[PBE] TiHf2O6 (C222): cell volume V = 412.3 Å³, number of formula units Z = 2
[r2SCAN+rVV10] SO3 (R-3c): unit cell volume (hexagonal axes, Z = 6) = 183.1 Å³
[r2SCAN+rVV10] C9H6N2O3 (P2_1/c): unit cell volume = 761.6 Å³, number of atoms in the cell = 80
[PBEsol] GeSi2N4 (P2_1/m): volume of the conventional unit cell (14 atoms) = 155.1 Å³
[rVV10] HfZrSnS6 (R3): volume of the conventional unit cell (hexagonal axes) = 631.3 Å³, number of formula units Z = 3
[HSEsol] BaMg7Cd24Te32 (Fmm2): cell volume V (Z = 4) = 8788 Å³, volume per atom = 34.33 Å³
[PBEsol] ScNiGa5 (P4/mmm): unit cell volume (Z = 1) = 110.2 Å³
[SevenNet-0 (machine-learned potential)] Sc4Bi2SeS (I-4m2): unit cell volume = 381.8 Å³, number of formula units Z = 2, volume per atom = 23.86 Å³
[HSE06] Ba3ZnN2O (P4/mmm): cell volume = 154.4 Å³, number of formula units Z = 1, volume per atom = 22.05 Å³
[PET-OMAD-S (machine-learned potential)] Al2PAs (I-42d): unit cell volume (16 atoms) = 345.8 Å³
[r2SCAN+rVV10] CsSi3P2 (Cmc2_1): unit cell volume (48 atoms) = 1164 Å³
[PET-OMAD-S (machine-learned potential)] SnBi2Te4 (I-4m2): unit cell volume = 474.9 Å³, number of formula units Z = 2, volume per atom = 33.92 Å³
[LDA] Cr2NiGe (P4/mmm): unit cell volume = 44.88 Å³, number of formula units Z = 1
[PET-OMat-S (machine-learned potential)] PdSnSb2 (R3m): unit cell volume (hexagonal axes, 12 atoms) = 378.1 Å³
[r²SCAN] BaRuP (P4/nmm): unit cell volume = 164.7 Å³, number of formula units Z = 2
[PET-OMat-S (machine-learned potential)] Li8GeO6 (P6_3cm): unit-cell volume = 286.6 Å³, number of atoms in the cell = 30, volume per atom = 9.553 Å³